DFT results

CsMnBr$_{3}$ (caesium manganese bromide) in Pm$\bar{3}$m, #221 by DD-RSH-CAM => magnetic moment per formula unit 0.00 μB
Ba3NiSi2O8 in C2/c by r2SCAN (remark: another spin order may be lower) => magnetic moment per formula unit 2.00 μB
Ba$_{2}$MnVO$_{6}$ in P4/mmm, #123 by r2SCAN (remark: another spin order may be lower) => magnetic moment per formula unit 3.97 μB
RbAuO$_{2}$ in Cmcm, #63 by r2SCAN => magnetic moment per formula unit 0.00 μB
TlCdAsS₃ in Pmn2₁, orthorhombic by r2SCAN+rVV10 => magnetic moment per formula unit 0.00 μB
Mn12Ge5 in I4/m by r2SCAN => magnetic moment per formula unit 14.82 μB
Fe$_{2}$OSe in R$\bar{3}$m, #166 by PBEsol (remark: not the ground state) => magnetic moment per formula unit 6.17 μB
Ti2VWC4 in I4/mmm by r2SCAN => magnetic moment per formula unit 0.00 μB
La$_{8}$InBi$_{5}$ in I$\bar{4}$, #82 by r2SCAN+rVV10 => magnetic moment per formula unit 3.63 μB
EuMgAl$_{3}$ in F222, #22 by vdW-DF-cx+U+SOC (remark: another spin order may be lower) => magnetic moment per formula unit 7.02 μB
TiNb$_{6}$Se$_{13}$ in P2$_{1}$/m, #11 by r2SCAN+rVV10 (remark: the magnetic order is undecided) => magnetic moment per formula unit 0.02 μB
RuSi$_{15}$C$_{16}$ in P3m1, #156 by r2SCANh => magnetic moment per formula unit 0.00 μB
AlSbO$_{3}$ in Pcca, #54 by r2SCAN+rVV10 => magnetic moment per formula unit 0.00 μB
ThAg$_{2}$ in P6/mmm, #191 by PBE => magnetic moment per formula unit 0.00 μB
Fe$_{2}$CoNiB$_{2}$ in Fmm2, #42 by LDA (remark: doubtful; another spin order may be lower) => magnetic moment per formula unit 2.84 μB
Cu$_{2}$MnZrTe$_{4}$ in Fmm2, #42 by PBEsol+SOC => magnetic moment per formula unit 0.00 μB